Simulation summary

With DFT-PBEsol, we obtain for half-Heusler SnAuSc [No. 216] a lowest optical phonon at the zone centre (negative if imaginary) of 153.0 cm⁻¹, a mean linear thermal expansion coefficient at 300 K of 9.865 10⁻⁶/K, a mean Grüneisen parameter at 300 K of 1.686, a heat capacity at constant pressure at 300 K of 72.39 J/(mol K) and an entropy at 298.15 K of 109.59 J/(mol K). Calculations on InPtLi2 [No. 216] with PET-OMAD-S (machine-learned potential) yield a lowest optical phonon at the zone centre (negative if imaginary) of 134.7 cm⁻¹, a mean linear thermal expansion coefficient at 300 K of 16.36 10⁻⁶/K, a mean Grüneisen parameter at 300 K of 1.602, a heat capacity at constant pressure at 300 K of 91.84 J/(mol K) and an entropy at 298.15 K of 128.24 J/(mol K). Calculations on Mo2Ta [No. 139] with PET-OMAD-S (machine-learned potential) yield a lowest optical phonon at the zone centre (negative if imaginary) of 160.7 cm⁻¹, a mean linear thermal expansion coefficient at 300 K of 5.276 10⁻⁶/K, a thermal expansion coefficient across the c axis at 300 K of 5.004 10⁻⁶/K, a thermal expansion coefficient along the c axis at 300 K of 5.820 10⁻⁶/K, a mean Grüneisen parameter at 300 K of 1.531 and a heat capacity at constant pressure at 300 K of 70.68 J/(mol K). Calculations on cubic SrF2 [No. 225] with DFT-PBEsol yield a lowest optical phonon at the zone centre (negative if imaginary) of 216.5 cm⁻¹, a mean linear thermal expansion coefficient at 300 K of 17.89 10⁻⁶/K, a mean Grüneisen parameter at 300 K of 1.683, a heat capacity at constant pressure at 300 K of 69.81 J/(mol K) and an entropy at 298.15 K of 82.05 J/(mol K). Measurements on it find a linear thermal expansion coefficient of 17.5 10⁻⁶/K (270 K, interferometry), a Grüneisen parameter of 1.62 (CaF2 structure, thermodynamic), a heat capacity of 69.84 J/(mol K) (fluorite, 298 K) and a standard entropy of 82.1 J/(mol K) (298 K). With PET-OMAD-S (machine-learned potential), we obtain for BeCl2 [No. 152] a lowest optical phonon at the zone centre (negative if imaginary) of 51.02 cm⁻¹, a mean linear thermal expansion coefficient at 300 K of 22.97 10⁻⁶/K, a thermal expansion coefficient across the c axis at 300 K of 30.57 10⁻⁶/K, a thermal expansion coefficient along the c axis at 300 K of 7.779 10⁻⁶/K, a mean Grüneisen parameter at 300 K of 0.856 and a heat capacity at constant pressure at 300 K of 62.97 J/(mol K). Measurements on BeCl2 (phase not stated) find a heat capacity of 62.4 J/(mol K) (298 K). With PET-OMAD-S (machine-learned potential), we obtain for chalcopyrite GaAgSe2 [No. 122] a lowest optical phonon at the zone centre (negative if imaginary) of 23.35 cm⁻¹, a mean linear thermal expansion coefficient at 300 K of 7.436 10⁻⁶/K, a mean Grüneisen parameter at 300 K of 0.774, a heat capacity at constant pressure at 300 K of 95.84 J/(mol K) and an entropy at 298.15 K of 164.92 J/(mol K). Measurements on it find a linear thermal expansion coefficient of 6.5 10⁻⁶/K (chalcopyrite, 301 K, average over axes, X-ray powder diffraction) and a standard entropy of 159.6 J/(mol K) (298 K, EMF). With DFT-PBEsol, we obtain for ThCr2Si2-type ScCo2Si2 a lowest optical phonon at the zone centre (negative if imaginary) of 196.8 cm⁻¹, a mean linear thermal expansion coefficient at 300 K of 7.952 10⁻⁶/K, a mean Grüneisen parameter at 300 K of 1.517, a heat capacity at constant pressure at 300 K of 108.70 J/(mol K) and an entropy at 298.15 K of 111.25 J/(mol K). Calculations on AlB2-type ScB2 [No. 191] with DFT-PBEsol yield a lowest optical phonon at the zone centre (negative if imaginary) of 427.5 cm⁻¹, a mean linear thermal expansion coefficient at 300 K of 5.655 10⁻⁶/K, a thermal expansion coefficient across the c axis at 300 K of 4.321 10⁻⁶/K, a thermal expansion coefficient along the c axis at 300 K of 8.325 10⁻⁶/K, a mean Grüneisen parameter at 300 K of 1.240 and a heat capacity at constant pressure at 300 K of 48.87 J/(mol K). Measurements on ScB2 (P6/mmm) find a linear thermal expansion coefficient of 7.1 10⁻⁶/K (293 to 873 K, average over directions) and a linear thermal expansion coefficient of 7.6 10⁻⁶/K (AlB2 type, along c, 293 to 873 K, X-ray diffraction). With DFT-PBEsol, we obtain for hexagonal Li3Sb a lowest optical phonon at the zone centre (negative if imaginary) of 54.12 cm⁻¹, a mean linear thermal expansion coefficient at 300 K of 17.90 10⁻⁶/K, a thermal expansion coefficient across the c axis at 300 K of 20.96 10⁻⁶/K, a thermal expansion coefficient along the c axis at 300 K of 11.77 10⁻⁶/K, a mean Grüneisen parameter at 300 K of 0.844 and a heat capacity at constant pressure at 300 K of 89.04 J/(mol K). Calculations on Cu2ScSi2 [No. 139] with PET-OMAD-S (machine-learned potential) yield a lowest optical phonon at the zone centre (negative if imaginary) of 128.9 cm⁻¹, a mean linear thermal expansion coefficient at 300 K of 11.80 10⁻⁶/K, a mean Grüneisen parameter at 300 K of 1.671, a heat capacity at constant pressure at 300 K of 112.75 J/(mol K) and an entropy at 298.15 K of 134.85 J/(mol K). Calculations on ordered Cd0.5Zn0.5O [No. 160] with DFT-PBEsol yield a lowest optical phonon at the zone centre (negative if imaginary) of 60.95 cm⁻¹, a mean linear thermal expansion coefficient at 300 K of 3.359 10⁻⁶/K, a mean Grüneisen parameter at 300 K of 0.468, a heat capacity at constant pressure at 300 K of 41.70 J/(mol K) and an entropy at 298.15 K of 52.38 J/(mol K). With PET-OMAD-S (machine-learned potential), we obtain for CuAu-ordered Ga0.5Al0.5N a lowest optical phonon at the zone centre (negative if imaginary) of 245.2 cm⁻¹, a mean linear thermal expansion coefficient at 300 K of 3.544 10⁻⁶/K, a mean Grüneisen parameter at 300 K of 0.789, a heat capacity at constant pressure at 300 K of 33.46 J/(mol K) and an entropy at 298.15 K of 27.48 J/(mol K).